Within r²SCAN, PrSi2 in I41/amd is found to have a unit-cell volume (12 atoms) of 254.0 Å³.
Within LDA, Ti₂SbP in #194 is found to have a unit-cell volume of 137.7 Å³ and a number of formula units Z of 2.
Within GGA-PBEsol, YSc₂AlN₄ in #139 is found to have a unit-cell volume (16 atoms) of 183.1 Å³ and a volume per atom of 11.44 Å³.
Within r²SCAN, GdNb₂N₄ in #63 is found to have a unit-cell volume of 332.4 Å³ and a number of atoms in the cell of 28.
NaCl-type TmN was studied in GGA-PBE, where its unit-cell volume (Z = 4) equals 112.4 Å³ and its volume per atom equals 14.05 Å³.
Within HSE06, Sc₂Ir₃Pb₂ in #160 is found to have a unit-cell volume (hexagonal axes, Z = 3) of 398.8 Å³.
LiLa₃SnS₇ in #173 was studied in r2SCANh, where its unit-cell volume (Z = 2) equals 562.6 Å³ and its volume per atom equals 23.44 Å³.
ScBiO₄ in #15 was studied in PET-OMat-S (machine-learned potential), where its unit-cell volume equals 299.7 Å³ and its number of atoms in the cell equals 24.
Mn5Si3-type Zr5Si3 in P63/mcm was studied in SCAN, where its unit-cell volume (Z = 2) equals 308.2 Å³.
Y3Co7Pt2 in R-3m was studied in GGA-PBEsol, where its unit-cell volume (hexagonal axes, Z = 3) equals 533.5 Å³ and its volume per atom equals 14.82 Å³.
Within GGA-PBE, YbIF in #129 is found to have a unit-cell volume (6 atoms) of 165.8 Å³.
Within r²SCAN, InAl₂PBi₂ in #156 is found to have a unit-cell volume (6 atoms) of 179.1 Å³.
CsKNi2F6 in P4/mmm was studied in r2SCAN+U, where its unit-cell volume (10 atoms) equals 138.0 Å³.
ordered Hf₀.₇₅Zr₀.₂₅O₂ in #121 was studied in r²SCAN, where its unit-cell volume equals 264.7 Å³, its number of atoms in the cell equals 24 and its volume per atom equals 11.03 Å³.
Ag₂CuF₆ in #14 was studied in r²SCAN, where its unit-cell volume equals 257.2 Å³, its number of formula units Z equals 2 and its volume per atom equals 14.29 Å³.
Within GGA-PBE, TaNb₃AsP₃ in #8 is found to have a unit-cell volume of 262.0 Å³ and a number of formula units Z of 2.